Simulation summary

Crystal; Space group; Case; Theory; Remark; Result
(10-11)-oriented T2-MgAl2C2 surface; -; top layer Al, then C; r2SCAN; -; Al surface-atom displacement along the outward normal, referenced to the slab center -0.18 Å
Sr2SiSe2S2; P21/m; p-type carriers; r²SCAN+SOC; -; "S (300 K, doping 1e+18 cm⁻³) 605 uV/K; S (300 K, doping 1e+19 cm⁻³) 407 uV/K; S (300 K, doping 1e+20 cm⁻³) 211 uV/K; S (300 K, doping 1e+21 cm⁻³) 50 uV/K"
TiVC2; P63/mmc; -; r2SCAN; -; "Curie temperature 202 K; magnetic transition temperature (MFA) 279 K; Weiss constant θ 279 K; bandwidth of the spin-wave dispersion 338 meV"
α-silver gallate; R-3m; -; r2SCAN; -; "slope of the CB edge energy vs. temperature at room temperature in a fixed cell -0.22 meV/K; ZPR_c at fixed lattice constants -80 meV; CBM renormalization at room temperature without thermal expansion -122 meV"
Sc6OsZn5; Cmmm; -; r2SCAN; -; "absorption cross section per particle volume (C_abs/V) for a small sphere immersed in water, 400 to 700 nm 14 μm²/μm³; absorption cross section per particle volume (C_abs/V) for a small sphere immersed in water, 700 to 1350 nm 8.8 μm²/μm³"
Hf2B3C; Imm2; -3% strain applied along the [010] axis; r2SCAN; -; "longest B–neighbour distance in the first coordination sphere 1.803 Å; average transverse strain 0.804 %"
Ga2AlSb3; P63mc; neutral Sb-site vacancy (VSb) (next to 3 Al and 1 Ga), 36-atom supercell; r²SCAN+D3(BJ)-ATM; -; largest local magnetic moment (spin contribution) 0.113 μB
t-hafnium(IV) oxide; -; Ni replacing Hf (NiHf); r²SCAN with HSE06 band edges; further charges may be stable; "(2-/-) CTL above the VBM 2.12 eV; (2-/-) CTL below the CBM 4.24 eV; (3-/2-) CTL above the VBM 4.58 eV; (3-/2-) CTL below the CBM 1.79 eV; (4-/3-) CTL above the VBM 4.96 eV; (4-/3-) CTL below the CBM 1.41 eV"
NbCrP; P-62m; -; PBEsol+DMFT; -; calculated bandgap energy 0.00 eV
YCu2AgP2; P-3m1; -; r2SCAN; -; "Ag-site Vzz -1.00 ×10²¹ V/m²; asymmetry parameter η of the Ag EFG tensor 0.00; P-site Vzz 0.83 ×10²¹ V/m²; asymmetry parameter η of the P EFG tensor 0.00"
CrNi5; P4/mmm; -; r²SCAN+rVV10; -; magnetization M 0.61 μB/atom
cobaltous sulfate; Cmcm; -; r²SCAN+U; -; "minimum sulfur–oxygen bond distance d_min 1.46 Å; minimum cobalt–oxygen bond distance d_min 2.02 Å"
LaNi2Ge; Cmcm; +1.6% biaxial strain in (001), no Poisson relaxation; r2SCAN; -; calculated bandgap energy 0.00 eV
CsRbHfCl6; P-31c; -; r²SCAN+rVV10; -; me* 14.00 m_0
yttrium orthotantalate; I41/amd; in the unit cell of YVO4; HSE06+BSE; -; "ground-state direct-exciton binding energy 0.752 eV; lowest bright exciton energy 5.856 eV; real part of the complex refractive index at 589 nm with excitonic effects 2.042"
silver orthosilicate; P42/n; Sr replacing Ag (SrAg), chemical potentials set by the host's decomposition products; r²SCAN with HSE06 band edges; further charges may be stable; defect formation energy at mid-gap 2.04 eV
C14H18Cl2N2; C2; -; r²SCAN+rVV10; -; heat of formation -0.19 eV per atom
Cu3Zn2Ga8; P2/m; -; r2SCAN; -; "hyperbolic window width 0.00 eV; mean imaginary dielectric constant ε₂ due to interband transitions at wavelengths of 800 to 2500 nm 76"
TiTaO4; Pc; -; r²SCAN+U; -; "Curie temperature 7.3 K; magnetic transition temperature (MFA) 18 K; Weiss constant θ 18 K; bandwidth of the spin-wave dispersion 19 meV; spin-wave stiffness coefficient 9.4 meV Å²; exchange constant A 0.06 pJ/m"
C6H12N6O10Zn; P-1; -; r²SCAN+rVV10; -; "average vibrational frequency of the zinc atoms 162 1/cm; average vibrational frequency of the carbon atoms 894 1/cm; average vibrational frequency of the oxygen atoms 432 1/cm; average vibrational frequency of the nitrogen atoms 780 1/cm; average vibrational frequency of the hydrogen atoms 1688 1/cm"
rock-salt BaSe; Fm-3m; electrons; HSE06+SOC; -; "S (900 K, doping 1e+18 cm⁻³) -637 uV/K; S (900 K, doping 1e+19 cm⁻³) -439 uV/K; S (900 K, doping 1e+20 cm⁻³) -246 uV/K; S (900 K, doping 1e+21 cm⁻³) -87 uV/K"
PuGa; I4/mmm; -; WC; -; "DOS within ~0.2 eV of EF 2.213 states/eV per atom; near-EF spin polarization 80.44 %; largest local magnetic moment (spin contribution) 4.901 μB"
YSc2N3; P-3m1; -; AMSET without the carriers' screening of phonons (r²SCAN's bands fitted to HSE06's, with spin-orbit coupling); -; "POP share of the total hole scattering rate at 600 K (pure crystal) 99 %; p-type power factor anisotropy at 600 K (AMSET, best-axis peak over worst-axis value at the same doping) 1.1; doping-optimised p-type AMSET power factor along the most favourable axis at 600 K 14.0 μW/(cm K²); σ (p = 10¹⁹ cm⁻³, 600 K, AMSET) 56 S/cm; hole mobility at p = 10¹⁹ cm⁻³ and 600 K (AMSET) 35 cm² V⁻¹ s⁻¹"
AgBi2Se3Cl; P21/m; Pb replacing Bi (PbBi), 2e (0.19, 0.25, 0.93), under optimal growth conditions for forming this defect; r²SCAN+rVV10 with HSE06 band edges; -; defect formation energy at mid-gap 0.35 eV